DFT results

Formula  Symmetry  Method  ΔEf [eV atom⁻¹]
YAlN2  C2/m  PET-OMAD-S (machine-learned potential)  -1.3
Rb(H2SeO3)(HSeO3)  P2_12_12_1, no. 19  HSEsol  -1.1